Crystal, Space group, Case, Method, Remark, Result
W2V2CN3, Pm, -, DFT-PBEsol, -, cell volume per atom 9.4 A^3/atom
rhombohedral Cu3MoO3F3, "R3, no. 146", -, DFT-r2SCAN, signs depend on the cell's orientation, ionic part of the EO coefficient r33 12.7 pm/V; ionic part of the EO coefficient r13 4.97 pm/V; ionic part of the EO coefficient r51 2.07 pm/V; ionic part of the EO coefficient r22 -0.85 pm/V; ionic part of the EO coefficient r41 1.32 pm/V; ionic part of the EO coefficient r11 0.90 pm/V
hexagonal Ga(IO3)3 (gallium iodate), "P63, no. 173", -, DFT-r2SCAN, -, principal EFG component Vzz at the Ga site 0.142 ×10²¹ V/m²; (Vxx − Vyy)/Vzz at the Ga site 0.00; Ga quadrupolar coupling magnitude 0.587 MHz; highest zero-field quadrupole resonance frequency of the Ga nuclei 0.293 MHz; principal EFG component Vzz at the I site -55.9 ×10²¹ V/m²; (Vxx − Vyy)/Vzz at the I site 0.25
orthorhombic TiTaCu5Pt, "Pmm2, no. 25", -, EAM (force field), -, cell volume per atom 13.5 A^3/atom
Li3TaO4 (001) (C2/c) deposited on SrZrO3 (100) (Pm-3m), -, -, r2SCAN+rVV10 with HSE06 band edges, -, band offset VBM(Li3TaO4) − VBM(SrZrO3) -0.970 eV; band offset CBM(Li3TaO4) − CBM(SrZrO3) 0.338 eV
rhombohedral NiPdPt2, "R-3m, no. 166", -, DFT-r2SCAN, -, magnitude of ms(Ni) with SOC 1.11 μ_B; magnitude of ms(Pd) with SOC 0.30 μ_B; magnitude of ms(Pt) with SOC 0.27 μ_B; total spin moment M_spin with spin–orbit coupling (SOC) 1.85 μB per formula unit
cubic ScIrPtZn, "F-43m, no. 216", -, DFT-r2SCAN, -, ⟨q_Bader⟩(Sc) 1.65 e; ⟨q_Bader⟩(Ir) -1.08 e; ⟨q_Bader⟩(Pt) -1.08 e; ⟨q_Bader⟩(Zn) 0.51 e
Ti3ZnB4, P-6m2, -, DFT-r2SCAN, -, net magnetization 0.00 Bohr magnetons per atom
orthorhombic Ta5FeRu6, "Immm, no. 71", -, DFT-r2SCAN, -, C11 381 GPa; C12 196 GPa; C13 199 GPa; C22 371 GPa; C23 212 GPa; C33 368 GPa
LaPdCrO6, P-31c, -, DFT-r2SCAN, -, ΔE_hull 135 meV per atom; energy of cohesion 5.12 eV/atom; mass density 5.67 g/cm^3
trigonal Sr5Ta4O15, "P-3m1, no. 164", -, DFT-r2SCAN, -, CBM effective mass 1.20 m_0
orthorhombic Sc8Ru2Ga, "Imm2, no. 44", "(010) facet, terminated by half a plane of Sc2Ga over Sc", DFT-r2SCAN, -, work function φ 3.08 eV